Computed values

According to r²SCAN+D4, averaged at 300 K, Y₂GeBr₂ (R3̄m, #166) has an average hole effective mass of 1.11 m0. According to r²SCAN, averaged at 300 K, Li₂PtH₆ (Fm3̄m, #225) has an average hole effective mass of 0.69 m0. According to r²SCAN, averaged at 300 K, BeSiN₂ (P4̄m2, #115) has an average hole effective mass of 1.12 m0. According to a calculation of effective masses (r²SCAN on HSE06's structure, without spin-orbit coupling), MgZn2O3 (P-3m1) has an average hole effective mass of 2.04 m0, a m*_DOS,e of 0.27 m0, a m*_e along the lightest axis of 0.28 m0, a heaviest principal electron mass of 0.28 m0, an energy of the next band above the CBM at the same k-point, relative to the CBM of 3.75 eV and a density of states effective mass of holes m_dh of 4.47 m0. At the r²SCAN+D4, averaged at 300 K level, GaBr₃ (P6₃/mmc, #194) shows an average hole effective mass of 1.10 m0. At the r²SCAN, averaged at 300 K level, Tl₅TaO₅ (Cmc2₁, #36) shows an average hole effective mass of 1.26 m0. According to r²SCAN, averaged at 300 K, Li₆AgBiO₆ (R3̄m, #166) has an average hole effective mass of 1.83 m0. According to a calculation of effective masses (r²SCAN on HSE06's structure, without spin-orbit coupling), wurtzite-derived Zn₂SbN₃ has an average hole effective mass of 1.55 m0, a m*_DOS,e of 0.10 m0, a m*_e along the lightest axis of 0.10 m0, a heaviest principal electron mass of 0.13 m0, an energy of the next band above the CBM at the same k-point, relative to the CBM of 2.63 eV and a density of states effective mass of holes m_dh of 2.19 m0. According to a calculation of effective masses (r²SCAN on HSE06's structure, without spin-orbit coupling), post-perovskite Al₂O₃ has an average hole effective mass of 1.19 m0, a m*_DOS,e of 0.38 m0, a m*_e along the lightest axis of 0.34 m0, a heaviest principal electron mass of 0.42 m0, an energy of the next band above the CBM at the same k-point, relative to the CBM of 2.17 eV and a density of states effective mass of holes m_dh of 2.49 m0. According to r²SCAN+rVV10, averaged at 300 K, LiHg2AsI2 (I-42d) has an average hole effective mass of 1.34 m0. According to r²SCAN+rVV10, averaged at 300 K, Tl₂WO₄ (P3̄m1, #164) has an average hole effective mass of 2.26 m0. According to a calculation of effective masses (r²SCAN on HSE06+D3's structure, without spin-orbit coupling), 2H-SnS2 (P-3m1) has an average hole effective mass of 0.80 m0, a m*_DOS,e of 1.50 m0, a m*_e along the lightest axis of 0.36 m0, a heaviest principal electron mass of 0.58 m0, an energy of the next band above the CBM at the same k-point, relative to the CBM of 3.39 eV and a density of states effective mass of holes m_dh of 2.92 m0.